Calculated properties

We ran DFT-r2SCAN on Sr4Zn3GaH4 (strontium zinc gallium hydride) in No. 6 and found that its density is 3.89 g/cm³, its cohesive energy is 2.33 eV/atom and its states at Fermi level is 0.388 per eV per atom.